First-principles data

HSEsol gives trigonal Cs₃Sb₂I₆Cl₃ (space group P3̄m1) a computed band gap Eg of 2.0 eV.
HSE06@PBE gives trigonal AlBN₂ (space group P3m1) (-1.5% uniaxial strain along [1-100]) a computed band gap Eg of 5.5 eV.
In experiments on Na2ZnSnS4 (I-4), the band gap is 3.1 eV (tetragonal). HSE06 hybrid DFT predicts that tetragonal Na₂ZnSnS₄ (space group I4̄) has a computed band gap Eg of 3.2 eV.
r2SCAN meta-GGA gives Na2BrCl3 (space group R-3m) a computed band gap Eg of 2.3 eV.
HSE06 hybrid DFT predicts that orthorhombic Tl₂PtBr₄ (space group Cmmm) has a computed band gap Eg of 2.3 eV.
DFT (PBEsol) gives tetragonal TiWGe₄ (space group P4/mmm) a computed band gap Eg of 0.0 eV.
DD-r2SCANH with spin-orbit coupling predicts that orthorhombic CsHfO₂F (space group Pmma) has a computed band gap Eg of 6.5 eV.
r2SCAN meta-GGA gives cubic protactinium monoxide (PaO) (space group Fm3̄m) a computed band gap Eg of 0.0 eV.